DFT results

* Rb6AuBr5 in C2/m: r2SCAN+rVV10 average electron effective mass 1.50 m_e
* CsAg2BiS3 in P2_1/c: HSE06 calculated band gap 1.74 eV